Calculated properties

SrRuO4F [C2/m] by r2SCAN shifted to the HSE06 gap => theoretical onset above band gap 0.01 eV, onset of direct absorption at 10 per μm 1.75 eV, direct absorption at 589 nm 0.31 per μm, efficiency of an ideal solar cell 0.5 μm thick by direct absorption 12.0 %